Simulation summary

Formula  Space group  Case  Functional  Minimum optical phonon frequency ω$_{min}$ at the Γ point (imaginary modes negative) [cm^-1]
InGa$_2$BSb$_4$  Pm, No. 6  under biaxial strain of +3% in the (001) plane, other dimensions fixed  GGA-PBEsol  36.81
LaAg$_2$Sn$_2$  I4/mmm, No. 139  -  GGA-PBEsol  15.19